We ran rev-vdW-DF2 on Ti2WAl9 (space group Fmmm) (remark: doubtful: it includes the strain energy of another functional's geometry) and found that its formation energy is -0.3 eV per atom.
We ran SevenNet-l3i5 (machine-learned potential) on Rh7Au2 (space group P-31m, trigonal) and found that its formation energy is 0.1 eV per atom.
When Sc6P2TeSe3 (space group C2/m, monoclinic) is calculated with r2SCAN meta-GGA, the formation energy is -1.7 eV per atom.
When Y6C2NSe3 (space group C2/m, monoclinic) is calculated with r2SCAN meta-GGA, the formation energy is -1.6 eV per atom.